DFT results

DFT-r2SCAN gives Ti4Mn3Al in R-3m a maximum on-site magnetic moment of 3.29 Bohr magnetons, a volume magnetization μ_0M of 0.41 T, an unsigned degree of spin polarisation at E_F of 54 % and an energy change from FM to the most stable non-FM ordering of 111.9 meV per magnetic atom.
DFT-r2SCAN gives Ga3Y5 in I4/mcm, no. 140 (remark: the magnetic order is undecided) a maximum on-site magnetic moment of 0.08 Bohr magnetons, a volume magnetization μ_0M of 0.05 T and an energy change from FM to the most stable non-FM ordering of 3 meV per magnetic atom.